r2SCAN+rVV10 run on tetragonal Al2SbAs (P-4m2), at T = 300 K finished: lattice thermal conductivity = 51 W/(m K), isotopically pure lattice thermal conductivity = 52 W/(m K), lattice thermal conductivity in 100 nm grains = 16 W/(m K), lattice thermal diffusivity = 35 mm²/s, isochoric heat capacity = 1.44 MJ/(m³ K), heat capacity weighted anharmonic linewidth percent of frequency = 0.25
DFT (r2SCAN) run on wurtzite-stannite ZnAg2SiS4, at T = 300 K finished: lattice thermal conductivity (a) = 1.3 W/(m K), lattice thermal conductivity (b) = 0.68 W/(m K), lattice thermal conductivity (c) = 0.97 W/(m K)